compound & symmetry & method & result \\
\hline
tetragonal MgRh2IrB & #123 & DFT-r2SCAN & field gradient Vzz (Mg) 0.35 ×10²¹ V/m²; field gradient's asymmetry (Mg) 0.00; quadrupole coupling size (Mg) 1.67 MHz; highest NQR line (Mg) 0.502 MHz; field gradient Vzz (Rh) -4.73 ×10²¹ V/m²; field gradient's asymmetry (Rh) 0.69 \\
tetragonal Sc3TiZn4 & #123 & DFT-r2SCAN & field gradient Vzz (Ti) -0.92 ×10²¹ V/m²; field gradient's asymmetry (Ti) 0.98; quadrupole coupling size (Ti) 5.52 MHz; highest NQR line (Ti) 1.06 MHz \\
tetragonal Ni5ZnGa4 & #123 & DFT-r2SCAN & field gradient Vzz (Zn) 0.61 ×10²¹ V/m²; field gradient's asymmetry (Zn) 0.00; quadrupole coupling size (Zn) 1.81 MHz; highest NQR line (Zn) 0.544 MHz \\
tetragonal RbKUO4 & #107 & DFT-r2SCAN & field gradient Vzz (Rb) -2.81 ×10²¹ V/m²; field gradient's asymmetry (Rb) 0.00; quadrupole coupling size (Rb) 9.07 MHz; highest NQR line (Rb) 4.53 MHz; field gradient Vzz (K) -0.76 ×10²¹ V/m²; field gradient's asymmetry (K) 0.00 \\
tetragonal FeCoAl2 & #123 & DFT-r2SCAN & field gradient Vzz (Fe) 2.05 ×10²¹ V/m²; field gradient's asymmetry (Fe) 0.00; field gradient Vzz (Co) -0.32 ×10²¹ V/m²; field gradient's asymmetry (Co) 0.00; quadrupole coupling size (Co) 3.25 MHz; highest NQR line (Co) 0.696 MHz \\
tetragonal LaPdGaGe2 & #119 & DFT-r2SCAN & field gradient Vzz (Ge) -9.04 ×10²¹ V/m²; field gradient's asymmetry (Ge) 0.25; quadrupole coupling size (Ge) 42.8 MHz; highest NQR line (Ge) 7.10 MHz \\
monoclinic TlGeAsTe3 & #11 & r2SCAN+rVV10 & field gradient Vzz (Tl) 6.96 ×10²¹ V/m²; field gradient's asymmetry (Tl) 0.99; field gradient Vzz (Ge) -5.48 ×10²¹ V/m²; field gradient's asymmetry (Ge) 0.48; quadrupole coupling size (Ge) 26.0 MHz; highest NQR line (Ge) 4.25 MHz \\
triclinic Ti4Ta2Nb5 & #2 & DFT-r2SCAN & field gradient Vzz (Ta) 3.10 ×10²¹ V/m²; field gradient's asymmetry (Ta) 0.40; quadrupole coupling size (Ta) 238 MHz; highest NQR line (Ta) 50.1 MHz \\
tetragonal YbFe4Al8 & #139 & DFT-r2SCAN & field gradient Vzz (Fe) -2.36 ×10²¹ V/m²; field gradient's asymmetry (Fe) 0.39 \\
cubic Ti3WN4 & #221 & DFT-r2SCAN & field gradient Vzz (Ti) -1.22 ×10²¹ V/m²; field gradient's asymmetry (Ti) 0.00; quadrupole coupling size (Ti) 7.29 MHz; highest NQR line (Ti) 1.56 MHz; field gradient Vzz (W) 0.00 ×10²¹ V/m² \\
triclinic GeVSe3 & #2 & r2SCAN+rVV10 & field gradient Vzz (Ge) -7.67 ×10²¹ V/m²; field gradient's asymmetry (Ge) 0.09; quadrupole coupling size (Ge) 36.3 MHz; highest NQR line (Ge) 6.05 MHz; field gradient Vzz (V) 5.58 ×10²¹ V/m²; field gradient's asymmetry (V) 0.26 \\
monoclinic AgGa2O2(PO4) & #15 & DFT-r2SCAN & field gradient Vzz (Ag) -8.15 ×10²¹ V/m²; field gradient's asymmetry (Ag) 0.63; field gradient Vzz (Ga) -4.33 ×10²¹ V/m²; field gradient's asymmetry (Ga) 0.82; quadrupole coupling size (Ga) 17.9 MHz; highest NQR line (Ga) 9.92 MHz \\
monoclinic TiPd4Pt & #12 & DFT-r2SCAN & field gradient Vzz (Ti) -0.76 ×10²¹ V/m²; field gradient's asymmetry (Ti) 0.22; quadrupole coupling size (Ti) 4.52 MHz; highest NQR line (Ti) 0.965 MHz \\
tetragonal SrScPt2 & #123 & DFT-r2SCAN & field gradient Vzz (Sr) -6.55 ×10²¹ V/m²; field gradient's asymmetry (Sr) 0.00; quadrupole coupling size (Sr) 48.3 MHz; highest NQR line (Sr) 8.05 MHz; field gradient Vzz (Sc) 1.71 ×10²¹ V/m²; field gradient's asymmetry (Sc) 0.00 \\
tetragonal BaPt2ZnGa & #119 & DFT-r2SCAN & field gradient Vzz (Ba) 4.42 ×10²¹ V/m²; field gradient's asymmetry (Ba) 0.00; quadrupole coupling size (Ba) 25.2 MHz; highest NQR line (Ba) 12.6 MHz; field gradient Vzz (Zn) 2.09 ×10²¹ V/m²; field gradient's asymmetry (Zn) 0.00 \\
LiTlPo & P4/nmm & r2SCAN+rVV10 & field gradient Vzz (Li) 0.027 ×10²¹ V/m²; field gradient's asymmetry (Li) 0.00; quadrupole coupling size (Li) 0.026 MHz; highest NQR line (Li) 0.013 MHz; field gradient Vzz (Tl) -3.00 ×10²¹ V/m²; field gradient's asymmetry (Tl) 0.00 \\
tetragonal LaRhCuGaSn & #129 & DFT-r2SCAN & field gradient Vzz (Sn) -9.18 ×10²¹ V/m²; field gradient's asymmetry (Sn) 0.00 \\
monoclinic Rb6AlAs3 & #11 & r2SCAN+rVV10 & field gradient Vzz (Al) 4.77 ×10²¹ V/m²; field gradient's asymmetry (Al) 0.18; quadrupole coupling size (Al) 16.9 MHz; highest NQR line (Al) 5.04 MHz \\
rhombohedral Ca3Ni7Ga2 & #166 & DFT-r2SCAN & field gradient Vzz (Ga) -8.51 ×10²¹ V/m²; field gradient's asymmetry (Ga) 0.00; quadrupole coupling size (Ga) 35.2 MHz; highest NQR line (Ga) 17.6 MHz \\
monoclinic La4As2PSe & #10 & r2SCAN+rVV10 & field gradient Vzz (P) 0.41 ×10²¹ V/m²; field gradient's asymmetry (P) 0.73; field gradient Vzz (Se) -1.07 ×10²¹ V/m²; field gradient's asymmetry (Se) 1 \\
monoclinic C18H13BrN2O2 & #7 & r2SCAN+rVV10 & field gradient Vzz (Br) 72.4 ×10²¹ V/m²; field gradient's asymmetry (Br) 0.09; quadrupole coupling size (Br) 540 MHz; highest NQR line (Br) 270 MHz \\
tetragonal Ba2RhIr3Sn4 & #115 & DFT-r2SCAN & field gradient Vzz (Ba) 2.75 ×10²¹ V/m²; field gradient's asymmetry (Ba) 0.65; quadrupole coupling size (Ba) 15.7 MHz; highest NQR line (Ba) 8.38 MHz; field gradient's asymmetry (Rh) 0.00 \\
tetragonal NaLiCoBr4 & #82 & r2SCAN+U+rVV10 & field gradient Vzz (Br) 16.1 ×10²¹ V/m²; field gradient's asymmetry (Br) 0.35; quadrupole coupling size (Br) 120 MHz; highest NQR line (Br) 61.5 MHz \\
orthorhombic Mg2ZnSe2S & #36 & DFT-r2SCAN & field gradient Vzz (Mg) -0.39 ×10²¹ V/m²; field gradient's asymmetry (Mg) 0.52; quadrupole coupling size (Mg) 1.89 MHz; highest NQR line (Mg) 0.542 MHz; field gradient Vzz (Zn) -0.99 ×10²¹ V/m²; field gradient's asymmetry (Zn) 0.69 \\
tetragonal YIrGa5 & #123 & DFT-r2SCAN & field gradient Vzz (Y) -1.44 ×10²¹ V/m²; field gradient's asymmetry (Y) 0.00 \\
orthorhombic FePt2Cu & #47 & DFT-r2SCAN & field gradient Vzz (Fe) 2.43 ×10²¹ V/m²; field gradient Vzz (Cu) 1.46 ×10²¹ V/m²; field gradient's asymmetry (Cu) 0.54; quadrupole coupling size (Cu) 7.74 MHz; highest NQR line (Cu) 4.05 MHz \\
cubic Zr3Ni20B6 & #225 & DFT-r2SCAN & field gradient Vzz (B) 0.16 ×10²¹ V/m²; field gradient's asymmetry (B) 0.00; quadrupole coupling size (B) 0.155 MHz; highest NQR line (B) 0.078 MHz \\
C16H12Cl4N2 & P21/c & r2SCAN+rVV10 & field gradient Vzz (N) -9.39 ×10²¹ V/m²; field gradient's asymmetry (N) 0.27; quadrupole coupling size (N) 4.64 MHz; highest NQR line (N) 3.80 MHz \\
Pd8PtCu2 & C2/m & DFT-r2SCAN & field gradient Vzz (Cu) 0.44 ×10²¹ V/m²; field gradient's asymmetry (Cu) 0.00; quadrupole coupling size (Cu) 2.32 MHz; highest NQR line (Cu) 1.16 MHz \\
rhombohedral K3CeNp3S8 & #166 & r2SCAN+rVV10 & field gradient Vzz (K) -1.43 ×10²¹ V/m²; field gradient's asymmetry (K) 0.59; quadrupole coupling size (K) 2.08 MHz; highest NQR line (K) 1.10 MHz \\
cubic Ra2LuPuO6 & #225 & r2SCAN+U & field gradient Vzz (Ra) 0.006 ×10²¹ V/m²; field gradient's asymmetry (Ra) 0.00; field gradient Vzz (Lu) 0.014 ×10²¹ V/m²; field gradient's asymmetry (Lu) 0.00; quadrupole coupling size (Lu) 1.22 MHz; highest NQR line (Lu) 0.261 MHz \\
Y3Mg3IrZn2 & P-62m & DFT-r2SCAN & field gradient Vzz (Y) 2.88 ×10²¹ V/m²; field gradient's asymmetry (Y) 0.85; field gradient Vzz (Mg) 1.02 ×10²¹ V/m²; field gradient's asymmetry (Mg) 0.13; quadrupole coupling size (Mg) 4.91 MHz; highest NQR line (Mg) 1.47 MHz \\